r2SCAN+rVV10 gives trigonal InGeCrF6 (P3) (remark: doubtful; another spin order may be lower) a net magnetic moment of 3.00 μB/formula unit.
rev-vdW-DF2 gives monoclinic Ni2AuZn (C2/m) (remark: another spin order may be lower) a net magnetic moment of 0.52 μB/formula unit.
HSE06 gives tetragonal Pd2OCl2 (I4_1/amd) a net magnetic moment of 0.00 μB/formula unit.
optB88-vdW predicts that rhombohedral MnFe2PtNi12 (R-3m) (remark: another spin order may be lower) has a net magnetic moment of 15.74 μB/formula unit.
r2SCAN+rVV10 predicts that cubic Cd24Be7GaSe32 (P-43m) (remark: the magnetic order is undecided) has a net magnetic moment of 0.37 μB/formula unit.
r²SCAN predicts that hexagonal SrGd3YSi3O13 (P6_3) (remark: the magnetic order is undecided) has a net magnetic moment of 0.00 μB/formula unit.
r²SCAN gives trigonal Cu2BaGeO4 (P-3m1) (remark: another spin order may be lower) a net magnetic moment of 0.66 μB/formula unit.
AM05 predicts that CoPdNi2N (P4/mmm) (remark: not the ground state) has a net magnetic moment of 0.00 μB/formula unit.
AM05 predicts that L12 TaRh3 has a net magnetic moment of 0.00 μB/formula unit.
r²SCAN predicts that tetragonal La2Y9Sc (P4/mmm) has a net magnetic moment of 0.00 μB/formula unit.
r²SCAN predicts that trigonal Li3NbO4 (P-3m1) has a net magnetic moment of 0.00 μB/formula unit.
r2SCAN+rVV10 gives rhombohedral SnGeSeS (R3m) a net magnetic moment of 0.00 μB/formula unit.
r²SCAN gives tetragonal Hf2Te (I4/mmm) a net magnetic moment of 0.00 μB/formula unit.
r²SCAN gives rhombohedral W2Co5Al3 (R-3m) a net magnetic moment of 6.0 μB/formula unit.
HISS gives TiCu2Al (P4/mmm) (remark: another spin order may be lower) a net magnetic moment of 1.05 μB/formula unit.
r²SCAN predicts that orthorhombic La5Ag2C2 (Pbam) has a net magnetic moment of 0.86 μB/formula unit.
GGA-PBEsol gives L11 CuNi (R-3m) (remark: doubtful) a net magnetic moment of 0.17 μB/formula unit.
r2SCAN+U gives FeVO4 (Pnc2) a net magnetic moment of 0.00 μB/formula unit.
r²SCAN gives orthorhombic MoMn5C2 (Cmmm) a net magnetic moment of 8.98 μB/formula unit.
HSE12 predicts that monoclinic Li2UO3 (C2/m) (remark: another spin order may be lower) has a net magnetic moment of 2.00 μB/formula unit.
r2SCAN+rVV10 gives monoclinic Na2ZnGeO4 (Pc) a net magnetic moment of 0.00 μB/formula unit.
r2SCAN+rVV10 predicts that monoclinic TaNbTe4 (P2/m) (remark: the magnetic order is undecided) has a net magnetic moment of 0.42 μB/formula unit.
r²SCAN gives orthorhombic RhIn4 (Amm2) a net magnetic moment of 0.00 μB/formula unit.
GGA-PBE gives monoclinic Li2MnO2F (Cc) (remark: another spin order may be lower) a net magnetic moment of 4.00 μB/formula unit.
r²SCAN predicts that ScNi4P3 (Amm2) has a net magnetic moment of 0.00 μB/formula unit.
r²SCAN gives tetragonal Ce2PS (I4_1/amd) a net magnetic moment of 0.00 μB/formula unit.
LDA predicts that tetragonal FePt4Co2Ni (P-4m2) (remark: another spin order may be lower) has a net magnetic moment of 8.19 μB/formula unit.
r²SCAN gives monoclinic Ba3Tm2UO9 (C2/c) (remark: 4f moments left out) a net magnetic moment of 0.00 μB/formula unit.
r²SCAN predicts that rhombohedral Zr3NbFe8 (R3m) has a net magnetic moment of 14.6 μB/formula unit.
r2SCAN+D4 predicts that orthorhombic Zn(OH)2 (Cmc2_1) has a net magnetic moment of 0.00 μB/formula unit.
r2SCAN+D3(BJ) predicts that tetragonal VTe4 (P4/nbm) (remark: other calculations of this phase find no net moment) has a net magnetic moment of 1.22 μB/formula unit.
TASK gives trigonal Hf3RuCo2 (P-3m1) a net magnetic moment of 1.88 μB/formula unit.